In₃IrRh₂Zr₃ [No. 174] / isotropic Eliashberg theory in r2SCAN / r2SCAN superconducting transition temperature from isotropic Eliashberg theory: 2.7 K
Sc4GeSeS2 [P2/m] / r2SCAN / imaginary dielectric function ε_2 (interband only) at 3 eV: 7.2 / imaginary dielectric function ε_2 (interband only) at 5 eV: 7.2
ordered ScSe₀.₈S₀.₂ [No. 87] / r2SCAN / formation energy: -1.87 eV/atom
AgScSi [No. 187] / MACE-MPA-0 (machine-learned potential) / mean atomic volume: 17.9 Å3/atom
Na₂RbBO₃ [No. 59], H interstitial defect / r2SCAN with HSE06 band edges / E_ZPL (hole capture, initial charge 0): 2.90 eV / Franck–Condon relaxation energy on hole trapping by the 0 charge state: 3.06 eV / mean phonon energy ħω for hole capture at q = 0: 145 meV / classical NMP hole-capture barrier (initial charge state 0): 0.00 eV
Ti5Ru4Ag [P4/mmm] / r2SCAN / Ti 3d partial density of states at the Fermi level per eV per Ti atom: 0.66 / Ru 4d partial density of states at the Fermi level per eV per Ru atom: 0.18 / Ag 4d partial density of states at the Fermi level per eV per Ag atom: 0.10
RhSc₁₇Cu₁₈O₃₆(10-10) slab [No. 164] / r2SCAN / surface ionization potential (IP): 4.88 eV
Sb(0001) [R-3m] deposited on NiSi₂(111) [Fm-3m] / r2SCAN+rVV10 / interface separation energy: 0.68 J m-2 / minimum interfacial distance: 2.66 Å / work function of the film minus that of the substrate: -0.25 eV
GaIn₂As₃(1 0 0) slab [No. 119], outermost layer GaIn2As3, subsurface GaIn2As3, from the bulk band edges / r2SCAN+rVV10 / E_vac − E_CBM: 4.80 eV
Pn-3m SiC2N4(100) on I4/mmm SnF4(001) / r2SCAN+rVV10 / minimum interfacial distance: 1.59 Å
C₂₀H₂₄N₂O₁₄Rb₂(1 -1 1) slab [No. 2], outermost layer H (out of HO₂), subsurface half a layer of H, HO, HO, 2 O (out of HO₂) and H / r2SCAN+rVV10 / position of filled surface states above the valence band edge: 0.20 eV / E_CBM − E_SS (lowest unoccupied surface state): 0.13 eV / mean in-plane tensile surface stress: 0.2 N/m
CdNi3O4 [Pm-3n] / OFR2 / DOS near E_F (about ±0.4 eV): 0.358 states/eV per atom
Sc₈P₃NS₃ [No. 166] / r2SCAN / average Sc Bader charge: 1.61 e / average P Bader charge: -2.00 e / average N Bader charge: -2.01 e / average S Bader charge: -1.62 e
V₂MgO₄ [No. 2] / HSE06 / computed lowest direct bandgap: 2.81 eV
Zn₂Au₃Sr₃ [No. 63] / r2SCAN / visible light transmission (VLT) through a 10 nm film: 33 % / spectral width of the indefinite-permittivity range: 0.00 eV / ⟨ε_2^inter⟩ (800–2500 nm): 38
SnFe₃Ge [No. 166] / r2SCAN (remark: metallic, and in good metals electrons carry most of the heat) / ratio of bulk modulus to shear modulus: 1.84 / longitudinal wave speed c_L: 4.55 km/s / speed of sound (transverse waves): 2.55 km/s / Debye sound velocity v_D: 2.84 km/s / T_Debye: 341 K / minimum lattice contribution to the thermal conductivity: 0.87 W m⁻¹ K⁻¹
Ag₂MgCaSb₂ [No. 6] / r2SCAN / DOS at the Fermi level (SOC included): 0.04 per eV per atom
C14H32B2CoO18 [P-1] / r2SCAN+rVV10 / mean atomic volume: 8.5 Å3/atom
C₂₈H₂₀Fe₂N₄O₂₀Sr [No. 2] / r2SCAN+rVV10 / minimum O–H interatomic distance: 0.97 Å / minimum C–H interatomic distance: 1.08 Å / minimum C–O interatomic distance: 1.23 Å / minimum C–N interatomic distance: 1.33 Å / nearest-neighbour C–C distance: 1.38 Å / minimum Fe–O interatomic distance: 1.95 Å
Al₂SrGe₂ [No. 164] / r2SCAN with spin–orbit coupling (remark: The undoped crystal's own electrons and holes change the coefficient by 10 μV/K or more up to 10²⁰ per cm³ at 300 K, up to 10²⁰ at 600 K and up to 10²⁰ at 900 K, and the second set's often at heavier doping and lower temperature too. Those values, of which some even have their sign reversed, hang on the overlap, and on giving electrons and holes the same relaxation time. r2SCAN can close a real gap. HSE06 gives these bands no gap) / Seebeck tensor component S_aa at room temperature without doping: -66 μV K⁻¹ / Seebeck tensor component S_aa at 600 K without doping: -88 μV K⁻¹ / Seebeck tensor component S_aa at 900 K without doping: -99 μV K⁻¹ / undoped c-axis Seebeck coefficient at room temperature: 19 μV K⁻¹ / undoped c-axis Seebeck coefficient at 600 K: 39 μV K⁻¹ / undoped c-axis Seebeck coefficient at 900 K: 48 μV K⁻¹
Cu₃Sr₂P₄ [No. 72] / r2SCAN / mean Sr Bader volume: 17.8 Å^3 / mean Cu Bader volume: 13.2 Å^3 / mean P Bader volume: 22.4 Å^3
In₁₁Sb₃O₂₄ [No. 1] / HSE06 / computed lowest direct bandgap: 2.66 eV / computed E_g (with SOC): 2.65 eV / computed minimum direct band gap with spin-orbit coupling: 2.66 eV
IrNiSc₂ [No. 225] / r2SCAN / average Sc Bader charge: 1.57 e / average Ni Bader charge: -0.91 e / average Ir Bader charge: -2.22 e
AuCa₂Sr₃ [No. 71] / r2SCAN / average Sr Bader charge: 1.03 e / average Ca Bader charge: -0.48 e / average Au Bader charge: -2.14 e